{"formula": "CuGaO3", "sg": "C2/c", "xc": "DFT (r2SCAN)", "conventional cell volume [Å³]": 870.4, "number of formula units Z": 16}
{"formula": "potassium calcium fluoride", "sg": "R-3c", "xc": "DFT (r2SCAN)", "unit-cell volume (hexagonal axes, 30 atoms) [Å³]": 501.0}
{"formula": "hcp nickel", "xc": "MEAM (force field)", "unit cell volume [Å³]": 21.87, "number of atoms in the cell": 2}
{"formula": "copper gallium oxide", "sg": "Cmmm", "xc": "SevenNet-l3i5 (machine-learned potential)", "unit-cell volume [Å³]": 205.7, "number of atoms in the cell": 16}
{"formula": "CdZnTe2", "sg": "P3m1", "xc": "DFT (PBE)", "unit cell volume [Å³]": 131.5, "number of atoms in the cell": 4}
{"formula": "Ta2NbPt", "sg": "Fm-3m", "xc": "TPSS", "volume of the conventional unit cell [Å³]": 273.6, "number of atoms in the cell": 16, "volume per atom [Å³]": 17.10}
{"formula": "TaSbSe5", "sg": "Pm", "xc": "DFT-LDA", "unit cell volume [Å³]": 211.1, "number of formula units Z": 1, "volume per atom [Å³]": 30.15}
{"formula": "Pt3Au3NiSn", "sg": "Amm2", "xc": "SevenNet-l3i5 (machine-learned potential)", "unit cell volume (16 atoms) [Å³]": 267.8}
{"formula": "Zr3Si4Se", "sg": "I-4m2", "xc": "DFT (r2SCAN)", "conventional cell volume [Å³]": 565.8, "number of formula units Z": 4}
{"formula": "Ti3Pt2Au", "sg": "P4/mmm", "xc": "OFR2", "conventional cell volume [Å³]": 95.07, "number of formula units Z": 1}
{"formula": "Hf3Zr4TaC4N4", "sg": "I4/mmm", "xc": "DFT (r2SCAN)", "conventional cell volume (Z = 2) [Å³]": 386.9, "volume per atom [Å³]": 12.09}
{"formula": "Ti3Pt4", "sg": "I4/mmm", "xc": "GAM", "volume of the unit cell [Å³]": 225.3, "number of formula units Z": 2, "volume per atom [Å³]": 16.09}